Within r2SCAN+rVV10, MnPbSeTe [P4mm] (remark: not the ground state) is found to have a unit cell volume (Z = 1) of 113.2 Å³ and a volume per atom of 28.29 Å³.
Within GGA-PBE, B2 NiAl [Pm-3m] is found to have a unit cell volume (Z = 1) of 24.19 Å³.
NaHF2 [R-3m] was studied in SevenNet-l3i5 (machine-learned potential), where its unit cell volume (hexagonal axes) equals 148.3 Å³, its number of atoms in the cell equals 12 and its volume per atom equals 12.36 Å³.
Fe6AlGe [P4/mmm] was studied in HSE, where its unit cell volume equals 103.3 Å³ and its number of formula units Z equals 1.